First-principles data

r²SCAN+rVV10 gives KBa4Bi3O (space group I4/mcm) a cell volume (36 atoms) of 1349 Å³ and a volume per atom of 37.47 Å³.